Simulation summary

Compound  Space group  System  Method  Result
tetragonal CaTi2Ir3  No. 123  -  r2SCAN  ε1 at 633 nm 3.7; imaginary dielectric function ε2(633 nm) 26
WTaAs3  C2/m  -  PBEsol  mean atomic volume 17.7 Å3/atom
orthorhombic La3CuO  No. 62  -  r2SCAN  bare conduction-electron plasma energy Ep 2.07 eV; minimum unscreened plasma energy over polarizations 1.89 eV; energy of the lowest plasmon mode 7.73 eV; localised surface plasmon Q factor (−ε1/ε2) for 633 nm light 0.65; solar energy absorption of an opaque layer 39 %; daylight transmittance of a 10 nm film 34 %
tetragonal CsRbCa2Sb2  No. 99  -  HSE06  calculated band gap 2.24 eV
Sr3TiRuO7  I4mm  -  r2SCAN  net magnetization 0.17 μB/atom
tetragonal HfCuGe2  No. 129  -  r2SCAN, with independent particles  imaginary refractive index k of the film at 248 nm 2.70; optical constant n of the film at a wavelength of 248 nm 2.21
orthorhombic MgZnSe2  No. 31  Se on the Zn site (Se_Zn)  HSE06  trap level Et − Ev (1-/2-) 2.35 eV; trap depth Ec − Et (1-/2-) 0.63 eV
rhombohedral CsNpBr6  No. 166  -  r2SCAN+U  NN Np–Br separation 2.69 Å; NN Cs–Br separation 3.91 Å
LaGeBO5 stillwellite  No. 144  -  GW (G0W0@r2SCAN)  Z_VBM 0.80; quasiparticle weight at the conduction band minimum 0.84
Al8Sb2Te9  P21  -  r2SCAN  ρ 4.42 g/cm³; decomposition energy (negative if stable) 35 meV atom⁻¹; E_coh per atom 3.32 eV per atom
NaC10NF14  P-1  -  r2SCAN+rVV10  elastic stiffness C11 33.4 GPa; elastic stiffness C12 14.3 GPa; elastic stiffness C13 6.9 GPa; elastic stiffness C22 23.9 GPa; elastic stiffness C23 10.7 GPa; elastic stiffness C33 25.5 GPa
orthorhombic B2Cl4  No. 61  -  r2SCAN+rVV10  average Bader charge of B 1.41 e; average Bader charge of Cl -0.70 e
triclinic MgNi4CoO8  No. 2  -  r2SCAN+U  mean atomic volume 10.0 Å3/atom
tetragonal TaRu2RhAl2  No. 99  -  HSE06  mean atomic volume 14.2 Å3/atom
triclinic TlMoHCl6  No. 1  -  r2SCAN+U+rVV10  heat of formation -0.97 eV per atom
orthorhombic NTe2O7  No. 62  -  r2SCAN+rVV10  net magnetization 0.10 μB/atom